Computed values

r²SCAN+rVV10 gives OsBr₄ (#61) an energy above the hull (EAH) of 32 meV/atom, a cohesive energy E_c of 3.09 eV per atom, a density of 6.13 g cm⁻³ and a ΔH_f (incl. SOC) of -0.193 eV per atom.

r²SCAN+U gives NiGa2O4 (Cm) an energy above the hull (EAH) of 19 meV/atom and a density of 6.14 g cm⁻³.

r²SCAN+rVV10 predicts that TlAt₅ (#8) has an energy above the hull (EAH) of 55 meV/atom, a density of 7.30 g cm⁻³ and a ΔH_f (incl. SOC) of -0.090 eV per atom.

As measured, RhSbS (pyrite type, P213) has a density of 7.79 g/cm³ (298 K, ordered, X-ray density). r2SCAN gives RhSbS (Pca21) an energy above the hull (EAH) of 0.0 meV/atom, a cohesive energy E_c of 4.32 eV per atom, a density of 7.62 g cm⁻³ and a ΔH_f (incl. SOC) of -0.667 eV per atom.

r2SCAN gives Tb₂ZrSe₅ (#62) (remark: 4f levels left out) an energy above the hull (EAH) of 24 meV/atom and a density of 7.11 g cm⁻³.